Compound, Space group, Theory, Unit-cell volume (4 atoms) [Å³], Volume per atom [Å³]
NiBN2, P-6m2, DFT-LDA, 42.35, 10.59